Computed values

With PBEsol, we obtain for AgHg2GaS4 (I-42m) (+2% biaxial strain in the (001) plane, other dimensions held) a lowest optical phonon at the zone centre (negative if imaginary) of 31.24 cm⁻¹.
Calculations on LaNiGa3 (I4mm) with r2SCAN (remark: metallic, and in good metals electrons carry most of the heat) yield an electronic thermal conductivity by Wiedemann Franz at 300 K of 32 W/(m K), a bulk over shear modulus of 1.90, a longitudinal sound speed of 4.66 km/s, a transverse sound speed of 2.60 km/s, a mean sound speed of 2.89 km/s, a Debye temperature of 324 K and a minimum lattice thermal conductivity of 0.78 W/(m K).
Calculations on Mg2Ga (P6_3/mmc, #194) with r2SCAN yield a lattice constant a of 3.133 Å, a lattice constant c of 14.30 Å, a density of 3.231 g/cm³, a mean distance to the nearest neighbour of 2.908 Å and a shortest distance between two atoms of 2.908 Å. In the lab, Mg2Ga (P-62c) shows a density of 3.25 g/cm³ (single crystal, X-ray density).
Calculations on ordered AlP0.75As0.25 (R-3m, #166) with HSE06 yield a lowest optical phonon at the zone centre (negative if imaginary) of 83.31 cm⁻¹.